Calculations on zirconyl carbonate (No. 12) with r2SCAN+rVV10 yield a unit cell volume of 291.6 Å³ and a number of formula units Z of 4.
Calculations on InBaGe (No. 156) with r2SCAN yield a volume of the conventional unit cell (3 atoms) of 95.25 Å³ and a volume per atom of 31.75 Å³.
With PBE, we obtain for AlSb (F-43m) a unit-cell volume (Z = 4) of 243.1 Å³ and a volume per atom of 30.39 Å³.
With r2SCAN+rVV10, we obtain for C3H10Cl2N2 (P21/c) a cell volume V of 631.0 Å³ and a number of atoms in the cell of 68.
Calculations on AgNi<sub>4</sub>Zr (No. 216) with PET-OMAD-S (machine-learned potential) yield a unit cell volume (Z = 4) of 307.0 Å³.
Calculations on Ni<sub>2</sub>RhZr<sub>3</sub> (No. 123) with HSE06 yield a cell volume V of 100.5 Å³, a number of formula units Z of 1 and a volume per atom of 16.75 Å³.
Calculations on A15 IrV<sub>3</sub> with PET-OMATPES (a learned potential that was trained on r2SCAN), at its own relaxed structure and not DFT's yield a unit cell volume of 107.8 Å³ and a number of atoms in the cell of 8.
Calculations on Mn<sub>2</sub>LiAsTe (No. 129) with r2SCAN+rVV10 yield a conventional cell volume (Z = 2) of 221.5 Å³.
Calculations on Na<sub>2</sub>RbAsO<sub>4</sub> (No. 23) with MACE-MPA-0 (machine-learned potential) yield a cell volume (Z = 2) of 265.3 Å³ and a volume per atom of 16.58 Å³.
Calculations on MgTaCo6 (P4/mmm) with BLYP yield a conventional cell volume of 101.5 Å³, a number of formula units Z of 1 and a volume per atom of 12.68 Å³.
With SevenNet-0 (machine-learned potential), we obtain for In<sub>3</sub>YTe<sub>4</sub> (No. 97) a unit cell volume of 490.0 Å³ and a number of formula units Z of 2.
With PBEsol, we obtain for MoY<sub>2</sub>O<sub>6</sub> (No. 121) a unit-cell volume (Z = 2) of 251.7 Å³.
With LDA, we obtain for AlGaNP (No. 156) a volume of the unit cell of 59.11 Å³, a number of formula units Z of 1 and a volume per atom of 14.78 Å³.
Calculations on Sn<sub>7</sub>C (No. 38) with HSE06 yield a cell volume (Z = 2) of 475.4 Å³ and a volume per atom of 29.71 Å³.
With HSE06, we obtain for PbPt<sub>10</sub>Ge (No. 2) a conventional cell volume (12 atoms) of 190.2 Å³ and a volume per atom of 15.85 Å³.
Calculations on HfNb3AuIn (P1) with PET-MAD-S 1.6 (machine-learned potential) yield a cell volume V (Z = 2) of 226.3 Å³.
With HISS+SOC, we obtain for La<sub>2</sub>AsBi (No. 166) a unit-cell volume (hexagonal axes) of 393.1 Å³ and a number of atoms in the cell of 12.
With PBE, we obtain for Re2AgZn (P4/mmm) a conventional cell volume (4 atoms) of 61.31 Å³.
With PBEsol, we obtain for Au<sub>4</sub>Co<sub>4</sub>TiHf<sub>7</sub> (No. 8) a unit-cell volume (32 atoms) of 544.7 Å³ and a volume per atom of 17.02 Å³.
Calculations on hexagonal cerium phosphate with r2SCAN+U yield a unit cell volume (18 atoms) of 286.7 Å³.
Calculations on RuCo2Si6 (P-3m1) with PET-OMat-S (machine-learned potential) yield a volume of the unit cell (9 atoms) of 122.7 Å³.
Calculations on Nb2SiAs (P63/mmc) with r2SCAN yield a conventional cell volume of 140.1 Å³ and a number of atoms in the cell of 8.
With r2SCAN, we obtain for Ag<sub>2</sub>BaTe<sub>2</sub> (No. 164) a unit-cell volume (5 atoms) of 157.4 Å³ and a volume per atom of 31.47 Å³.
With r2SCAN+rVV10, we obtain for BiPbSe<sub>2</sub>Br (No. 12) a unit cell volume of 625.2 Å³ and a number of atoms in the cell of 20.
Calculations on Ti<sub>4</sub>RhN<sub>3</sub> (No. 166) with r2SCAN yield a unit cell volume (hexagonal axes) of 261.8 Å³, a number of formula units Z of 3 and a volume per atom of 10.91 Å³.
With PBE+U, we obtain for Fe<sub>2</sub>Li<sub>3</sub>Si<sub>2</sub>O<sub>8</sub> (No. 7) a volume of the unit cell (Z = 2) of 356.4 Å³.
With PBE, we obtain for Co<sub>4</sub>NbTi (No. 216) a unit-cell volume of 297.7 Å³ and a number of atoms in the cell of 24.
Calculations on Zr<sub>3</sub>SiC (No. 221) with LDA yield a unit cell volume of 85.84 Å³ and a number of atoms in the cell of 5.
Calculations on PtFr<sub>2</sub>F<sub>6</sub> (No. 225) with HSE06 yield a volume of the unit cell of 812.0 Å³, a number of formula units Z of 4 and a volume per atom of 22.56 Å³.
Calculations on SnAu<sub>2</sub>K<sub>2</sub>S<sub>4</sub> (No. 2) with HSE06+D3 yield a unit cell volume of 459.0 Å³ and a number of formula units Z of 2.
Calculations on MgAu2SiSe4 (I-42m) with LDA yield a unit cell volume of 381.0 Å³ and a number of atoms in the cell of 16.
Calculations on MoScO<sub>3</sub> (No. 148) with r2SCAN+U yield a unit cell volume (hexagonal axes, 30 atoms) of 357.3 Å³.